La3NTe3 in C2/m by r2SCAN + SOC → valence-band spin splitting 0.00 meV, spin-splitting coefficient αVB 0.00 eV Å, spin splitting ΔCB 0.00 meV, conduction band spin splitting parameter αc 0.00 eV Å
RaMg2TeS2 in Immm, on the lattice of RaMg2SeS2 by DFT (PBEsol) → min. optical phonon freq. at Γ (imag. as negative) 34.61 cm^-1
Sc11Nb3O24 in P1 by r2SCAN meta-GGA (remark: signs depend on the cell's orientation) → electro-optic tensor element r52 -0.25 pm/V, electro-optic tensor element r13 -0.24 pm/V, electro-optic tensor element r62 -0.22 pm/V, electro-optic tensor element r53 0.14 pm/V, electro-optic tensor element r51 0.11 pm/V, electro-optic tensor element r63 -0.08 pm/V
RbY(SeO3)Cl2 in P-1 by r2SCAN meta-GGA → electric field gradient (EFG) Vzz at selenium nuclei -35.7 ×10²¹ V/m², Se quadrupolar asymmetry parameter ηQ 0.14
C18H13BrSe in P-1 by r2SCAN+rVV10 → me* (DOS) 11 m_e, conduction band effective density of states Nc at 300 K 9.1e+20 cm^-3, energy of the next conduction band above the lowest one 0.00 eV, effective mass of holes 20 m_e, mdh* 13 m_e, effective DOS Nv (T = 300 K) 1.2e+21 cm^-3
B2CGdNi2 in I4/mmm, tetragonal by r2SCAN meta-GGA → average Bader charge of Gd 1.72 e, average Bader charge of Ni -0.13 e, average Bader charge of B 0.48 e, average Bader charge of C -2.42 e
Al3IrLa3Si2 in P-62m, hexagonal by r2SCAN meta-GGA (remark: metallic, and in good metals electrons carry most of the heat) → Pugh's ductility index (B/G) 1.78, longitudinal wave speed cL 4.83 km s⁻¹, speed of sound (transverse waves) 2.73 km s⁻¹, average sound velocity 3.04 km s⁻¹, T_Debye 322 K, κph,min 0.73 W/mK
BGeLiO4 in I-4, tetragonal, N replacing O, defect formation energy minimized over growth conditions by r2SCAN with HSE06 band edges → E_form at the VBM (q = +3) 0.40 eV, E_form at the VBM (q = +2) 0.70 eV, E_form at the VBM (q = +1) 1.54 eV, E_form at the VBM (q = 0) 2.92 eV, E_form at the VBM (q = -1) 6.46 eV